Computed values

Task: estimate the DFT-r2SCAN result for TiW<sub>3</sub> (space group Immm).
Answer: E<sub>surf</sub> for the lowest-energy termination of the most easily formed face 2.37 J m⁻²